DFT results

Calculations on LaCe2Fe3Ge9 (Fmm2) with DFT (PBEsol) yield a volume of the conventional unit cell (60 atoms) of 1072 Å³ and a volume per atom of 17.86 Å³.
Calculations on CaY2Ru (P4/mmm) with DFT (r2SCAN) yield a unit-cell volume (Z = 1) of 114.4 Å³ and a volume per atom of 28.59 Å³.
With DFT (PBEsol), we obtain for RuIrSi2 (P21) a unit cell volume (8 atoms) of 104.1 Å³ and a volume per atom of 13.01 Å³.
Calculations on Hg2OsCl8 (C2/m) with r2SCAN+rVV10 yield a unit cell volume of 592.2 Å³ and a number of formula units Z of 2.
With r2SCAN+U, we obtain for V2O3F (Amm2) a unit cell volume of 506.4 Å³ and a number of formula units Z of 8.
Calculations on TiZn3 (P63/mmc) with AM05 yield a unit cell volume of 112.3 Å³ and a number of atoms in the cell of 8.
Calculations on Pb2YF7 (P1) with r2SCANh yield a unit cell volume of 722.5 Å³, a number of atoms in the cell of 50 and a volume per atom of 14.45 Å³.
With PET-OMat-S (machine-learned potential), we obtain for Ti7Cu (I4/mmm) a volume of the unit cell (Z = 2) of 264.1 Å³.
Calculations on CaCrIrGe2 (I-4m2) with DFT (PBEsol) yield a unit cell volume (Z = 2) of 175.6 Å³.
Calculations on ordered Hf0.75Zr0.25Ru (Pmmm) with DFT (r2SCAN) yield a unit-cell volume (8 atoms) of 135.8 Å³ and a volume per atom of 16.97 Å³.
Calculations on SmCu(CN2)2 (Pbcn) with DFT (r2SCAN) yield a cell volume (Z = 4) of 484.2 Å³.
With DFT (PBEsol), we obtain for NbRu2Cu (P4/mmm) a volume of the unit cell (Z = 1) of 54.97 Å³ and a volume per atom of 13.74 Å³.
Calculations on InGaNAs (P3m1) with MACE-MPA-0 (machine-learned potential) yield a cell volume (4 atoms) of 78.09 Å³ and a volume per atom of 19.52 Å³.
Calculations on Mg14NiCrO16 (Pmmm) with r2SCAN+U yield a unit cell volume of 299.8 Å³ and a number of atoms in the cell of 32.
With DFT (r2SCAN), we obtain for Li3H2F (P-3m1) a volume of the unit cell of 48.24 Å³, a number of atoms in the cell of 6 and a volume per atom of 8.040 Å³.
Calculations on C2H6N10S2 (P-1) with r2SCAN+D3(BJ)-ATM yield a cell volume V (20 atoms) of 210.2 Å³.